With HSE12s, we obtain for TiRuSi (space group Pnma, No. 62) (ε_[010] = -2%, uniaxial) a calculated energy gap of 0.00 eV.